Computed values

compound	space group	system	functional	result	experiment
Sn4SSeTe2	Pm	-	GW (G0W0 from PBE)	calculated band gap 0.67 eV	-
cubic Tl2HfCl6	Fm-3m	-	GGA-PBE	ΔE<sub>f</sub> -1.57 eV/atom	-
F<sub>9</sub>H<sub>3</sub>MgSi	R3	-	r²SCAN	density 2.59 g/cm³; energy of cohesion 4.26 eV/atom	-
2H-aluminum nitride	-	at a pressure of 6 GPa	PET-OMAD-S (machine-learned potential)	directionally averaged lattice thermal conductivity κ<sub>L</sub> at room temperature 356.3 W/m·K; lattice thermal conductivity perpendicular to the c axis at room temperature 369.4 W/m·K; κ<sub>L</sub>,c(300 K) 330.1 W/m·K; average lattice thermal conductivity of the isotopically pure crystal at room temperature 356.8 W/m·K	AlN (P63mc) at ambient pressure: thermal conductivity = 170 W/(m K) (manufacturer's data); AlN (hexagonal, P63mc) at ambient pressure: thermal conductivity = 285 W/(m K)
LiCaSnN	I4mm	-	r²SCAN	ΔE<sub>f</sub> -0.68 eV/atom	-
LiN<sub>2</sub>YZn	P3m1	temperature: 300	r²SCAN	largest principal value of the r2SCAN BTE lattice thermal conductivity tensor at room temperature 10.00 W/m·K; isotropic average of the lattice thermal conductivity tensor at room temperature without isotopic disorder (phonon Boltzmann equation, r2SCAN meta-GGA) 10.26 W/m·K; proportion of heat-carrying phonon scattering due to four-phonon interactions in an r2SCAN BTE calculation at room temperature 9 %; phonon MFP at 50% of cumulative κ<sub>L</sub> at room temperature from the Boltzmann transport equation with r2SCAN 37.4 nm	-
vanadium oxydibromide (VOBr<sub>2</sub>)	Ama2	-	r²SCAN+U	density 4.18 g/cm³	-
NV⁻ center in diamond with 1.45% ¹³C under (+1.5, −0.5, 0)% strain	-	-	r²SCAN hyperfine tensors in a cluster-correlation expansion (single nuclei)	free-induction decay time T<sub>2</sub>* 0.796 µs	-
GeLa<sub>2</sub>Te	P6<sub>3</sub>/mmc	-	r²SCAN	compression modulus 56 GPa	-
CsH<sub>6</sub>IrSr	F-43m	-	r²SCAN	density 5.07 g/cm³; energy of cohesion 3.15 eV/atom	-
As<sub>2</sub>OSr<sub>4</sub>	I4/mmm	-	GGA-PBEsol	magnetic moment per atom 0.00 Bohr magnetons per atom	-
BrCaFTe	P4/nmm	-	r²SCAN+rVV10, from the optical spectrum	conduction-electron plasma energy 2.73 eV	-
SnSe containing 10^19.9 Na atoms/cm³, grown at 520 °C and anion richness 1 (0 = anion-poor, 1 = anion-rich)	-	-	r²SCAN	log₁₀ of the free-hole density n<sub>h</sub> in cm⁻³ 20.14; acceptor transition level relative to the VBM 0.00104 eV; supersaturation (μ − μ<sub>sat</sub>) -0.161 eV	-
rhodium(III) bromide (RhBr<sub>3</sub>)	C2/m	-	DD-r²SCANH with spin-orbit coupling	DD-r²SCANH direct–fundamental gap difference E<sub>g</sub>,dir − E<sub>g</sub> 0.11 eV	-
K<sub>2</sub>NbP<sub>2</sub>	Ibam	-	GGA-PBEsol	cell volume per atom 29.2 A^3/atom	-
BiSe<sub>2</sub>TeY	R3m	-	r²SCAN	r2SCAN-calculated ε<sub>inf</sub> 10.65	-